r2SCAN with HSE06 band edges run on Sr2(NO3)(OH)3 (space group P-62m), point defect O(i), in equilibrium with the competing phases the host would decompose into finished: defect formation energy at the valence band maximum (q = +2) = 1.33 eV, defect formation energy at the valence band maximum (q = +1) = 0.77 eV, defect formation energy at the valence band maximum (q = 0) = 1.83 eV, defect formation energy at the valence band maximum (q = -1) = 5.62 eV, defect formation energy at the valence band maximum (q = -2) = 8.75 eV
r2SCAN with HSE06 band edges run on β-ZnP2 (space group P21/c), interstitial H, in the growth that favours it most finished: defect formation energy at the valence band maximum (q = +1) = 1.03 eV, defect formation energy at the valence band maximum (q = 0) = 2.29 eV, defect formation energy at the valence band maximum (q = -1) = 2.79 eV
r2SCAN with HSE06 band edges run on lithiowodginite (LiTa3O8), point defect Vac(Ta), 8f site at (0.24, 0.09, 0.75), most favorable growth conditions for the defect finished: defect formation energy at the valence band maximum (q = -5) = 18.05 eV
r2SCAN+rVV10 with HSE06 band edges run on Ta6O13(TeO3)2 (space group P6_3/m), point defect H(i), at the chemical potential limit most favorable to the defect (remark: further charges may be stable) finished: defect formation energy at the valence band maximum (q = +1) = -1.95 eV, defect formation energy at the valence band maximum (q = -1) = 5.16 eV
r2SCAN with HSE06 band edges run on beta-silicon nitride (space group P6_3/m), point defect Ga(Si), at the chemical potential limit most favorable to the defect (remark: further charges may be stable) finished: defect formation energy at the valence band maximum (q = 0) = 2.37 eV, defect formation energy at the valence band maximum (q = -1) = 3.26 eV
r2SCAN+rVV10 with HSE06 band edges run on 2H-molybdenum disulfide, point defect Li(i), at the chemical potential limit most favorable to the defect finished: defect formation energy at the valence band maximum (q = +1) = -0.27 eV, defect formation energy at the valence band maximum (q = 0) = 1.11 eV
r2SCAN with HSE06 band edges run on Cu2ZnSnSeS3 (space group P1), Mn on Sn's site, in the growth that favours it most (remark: further charges may be stable) finished: defect formation energy at the valence band maximum (q = -2) = 2.39 eV, defect formation energy at the valence band maximum (q = -3) = 4.47 eV
r2SCAN with HSE06 band edges run on silver magnesium tin sulfide Ag2MgSnS4 (space group I-4), point defect Mg(Sn), at the chemical potential limit most favorable to the defect (remark: further charges may be stable) finished: defect formation energy at the valence band maximum (q = +1) = 2.07 eV, defect formation energy at the valence band maximum (q = -1) = 2.61 eV, defect formation energy at the valence band maximum (q = -2) = 3.79 eV
r2SCAN with HSE06 band edges run on copper vanadium selenide (space group P-43m), native vanadium interstitial, at the chemical potential limit most favorable to the defect (remark: further charges may be stable) finished: defect formation energy at the valence band maximum (q = +2) = 0.86 eV, defect formation energy at the valence band maximum (q = +1) = 1.38 eV, defect formation energy at the valence band maximum (q = 0) = 2.38 eV, defect formation energy at the valence band maximum (q = -1) = 3.69 eV
r2SCAN with HSE06 band edges run on BaMgO2 (space group Cmcm), N on O's site, site 4c at 0 0.69 0.25, in the growth that favours it most finished: defect formation energy at the valence band maximum (q = 0) = 1.17 eV, defect formation energy at the valence band maximum (q = -1) = 3.76 eV
r2SCAN with HSE06 band edges run on AlF3 (space group Cmcm), interstitial Al, in the growth that favours it most finished: defect formation energy at the valence band maximum (q = +3) = -13.11 eV, defect formation energy at the valence band maximum (q = +2) = -8.39 eV, defect formation energy at the valence band maximum (q = +1) = -4.13 eV, defect formation energy at the valence band maximum (q = 0) = 4.36 eV, defect formation energy at the valence band maximum (q = -1) = 14.73 eV
r2SCAN with HSE06 band edges run on CuGeAsS (space group R3m), point defect Vac(Ge), at the chemical potential limit most favorable to the defect (remark: further charges may be stable) finished: defect formation energy at the valence band maximum (q = -2) = 2.20 eV